Computed values

- GaAlBAs3(11-20) (space group P3m1), 5.8 Å thick layer: revPBE (remark: doubtful: it includes the strain energy of another functional's geometry) E_surf 0.34 J/m²
- ordered W0.2Mo0.8(100) (space group C2/m), 6.5 Å thick layer: MACE-MPA-0 (machine-learned potential) E_surf 3.18 J/m²
- L12 Mg3In(111) (space group Pm-3m): r2SCAN meta-GGA E_surf 0.55 J/m²
- Al2NP(11-20) (space group P3m1), 3.5 Å thick layer: PET-OMAD-S+D3(BJ) (machine-learned potential) E_surf 0.82 J/m²
- NiCu(001) (space group C2/m), 16.8 Å thick layer: AM05 (remark: doubtful: it includes the strain energy of another functional's geometry) E_surf 2.51 J/m²
- IrAl3(11-20) (space group P6_3/mmc), 10.7 Å thick layer: DFT-LDA E_surf 1.58 J/m²
- L10 PtZn (space group P4/mmm), (102) surface: r2SCAN meta-GGA E_surf 1.68 J/m²
- DyMnSi(101) (space group Pnma), spin-restricted: r2SCAN meta-GGA E_surf 0.93 J/m²
- Na2HgO2 (space group I4/mmm), (110) surface, 9.8 Å film: GGA-PBE E_surf 0.22 J/m²
- K3Ir4Sn4(110) (space group I-43m), alternative termination: r²SCAN+rVV10 E_surf 0.98 J/m²
- TaON(10-11) (space group R-3m): r²SCAN+D4 E_surf 0.27 J/m²
- FrPaO3(100) (space group Pm-3m), alternative termination: r²SCAN+rVV10 (remark: may be polar) E_surf 1.27 J/m²
- AuCuSn8 (space group C222), (010) surface, 5.9 Å film: RPBE E_surf 0.25 J/m²
- rock-salt AgCl (space group Fm-3m), (110) surface, 9.6 Å film: PW91 (remark: doubtful: it includes the strain energy of another functional's geometry) E_surf 0.27 J/m²
- Al3PAs2(11-20) (space group P3m1), 6.0 Å thick layer: SevenNet-l3i5 (machine-learned potential) E_surf 0.77 J/m²
- BaTh2Si6(0001) (space group P6/mmm): r²SCAN+rVV10 E_surf 1.14 J/m²